- Al₄B₁₄Ni₃Tc₇V₇ (#38): DFT (r2SCAN) bulk modulus B 266 GPa
- FeO₇S (#2): r2SCAN+rVV10 bulk modulus B 19 GPa
- BiSSc₂ (#166): DFT (r2SCAN) bulk modulus B 80 GPa
- Ge₂Ni₄PdPt₃Si₂ (#107): DFT (PBEsol) bulk modulus B 215 GPa
- Sc4Ag3Ga (P4/mmm): DFT (r2SCAN) bulk modulus B 89 GPa
- IrSi₃Tb (#107): DFT (r2SCAN) bulk modulus B 140 GPa
- LaRuSiN (P4/nmm): DFT (r2SCAN) bulk modulus B 159 GPa
- SeTeZn₂ (#122): PET-OMat-S (machine-learned potential) bulk modulus B 48 GPa
- Ga₂InZn (#123): DFT (r2SCAN) bulk modulus B 54 GPa
- O₄RaU (#57): r2SCAN+U bulk modulus B 98 GPa
- O₇Si₂Ti₂ (#12): DFT (r2SCAN) bulk modulus B 175 GPa
- Ca₂Sn₃Zn (#194): DFT (r2SCAN) bulk modulus B 43 GPa
- Mo₃Si₈Ta (#123): DFT (r2SCAN) bulk modulus B 210 GPa
- Ir₃Mg₂Zn₃ (#38): DFT (PBEsol) bulk modulus B 158 GPa
- BaPdWO6 (P312): DFT (r2SCAN) bulk modulus B 97 GPa
- rock-salt BaSe (Fm-3m): DFT (r2SCAN) bulk modulus B 39 GPa; vs expt.: bulk modulus = 41.5 GPa